r²SCAN+rVV10 gives Ge3SiS8 (P-4m2) a magnetic moment per formula unit of 0.00 μB. mBEEF predicts that Ni2CoSr (R-3m) (remark: other calculations of this phase find no net moment) has a net magnetic moment of 2.40 μB per formula unit. LDA (VWN)+U gives CdCl2-type CoCl2 (remark: other calculations of this phase find no net moment) a total spin moment of 3.0 μB/formula unit. DFT (r2SCAN) predicts that Cu2OsZr2Ca (P-3m1) has a magnetic moment of 0.00 μB/formula unit. DFT-PBEsol predicts that Hf2AcRbO6 (Pmn21) has a net magnetic moment of 0.00 μB/formula unit. r²SCAN+rVV10 predicts that BrF3 (P212121) has a net moment of 0.00 μB/formula unit. r²SCAN+rVV10 predicts that Lu3Sr2As3 (I4/mmm) has a net moment per formula unit of 0.52 μB. DFT (r2SCAN) gives InMnRu2 (Fm-3m) a net moment of 0.00 μB/formula unit. DFT (r2SCAN) predicts that BaPdCd (P63/mmc) has a total magnetic moment per formula unit of 0.00 μB. rev-vdW-DF2 gives TiAs2Se2 (R-3m) a total magnetic moment of 0.00 μB per formula unit. DFT (r2SCAN) predicts that SrAg3Al2 (P6/mmm) has a total spin moment of 0.00 μB per formula unit. DFT (r2SCAN) gives KCaBr3 (Pnma) a total magnetic moment per formula unit of 0.00 μB. DFT (r2SCAN) gives Ag2MnCr2S6 (C2/m) a net magnetic moment of 0.00 μB/formula unit. DFT (r2SCAN) predicts that Ti2YO4 (Cmcm) has a total spin moment per formula unit of 0.00 μB. DFT (r2SCAN) gives Zn2ScGe3 (P6/mmm) a magnetic moment per formula unit of 0.00 μB. DFT (r2SCAN) predicts that Tc3TaC (Pm-3m) has a magnetic moment of 0.00 μB/formula unit.